Computed values

Within DFT-r2SCAN, B12BeH10 (C2/c) is found to have a conventional cell volume (92 atoms) of 838.1 Å³.

Co2Ga4O9 (P-3c1) was studied in r2SCAN+U, where its volume of the unit cell (Z = 2) equals 278.1 Å³.